Formula	Space group	Case	Method	S at carrier concentration 1e+18 cm⁻³ and T = 300 K [μV/K]	S at carrier concentration 1e+19 cm⁻³ and T = 300 K [μV/K]	S at carrier concentration 1e+20 cm⁻³ and T = 300 K [μV/K]	S at carrier concentration 1e+21 cm⁻³ and T = 300 K [μV/K]
orthorhombic Pt2PdMgO6	No. 65	electron carriers	HSE06+SOC	-623	-425	-234	-106